Computed values

Q: What does DFT-LDA give for trigonal Pt2RhIr3 [P3m1]?
A: The unit cell volume is 85.10 Å³, the number of formula units Z is 1 and the volume per atom is 14.18 Å³.

Task: estimate the DFT (PBEsol) result for Heusler SnAg2Li.
Answer: volume of the unit cell (Z = 4) 280.8 Å³